trigonal Mg4WSiO8 (P3m1, No. 156) by PBEsol -> conventional cell volume (14 atoms) 155.0 Å³, volume per atom 11.07 Å³
rhombohedral Sc8Hf6N9 (R-3m, No. 166) by r2SCAN -> unit cell volume (hexagonal axes, 69 atoms) 959.8 Å³, volume per atom 13.91 Å³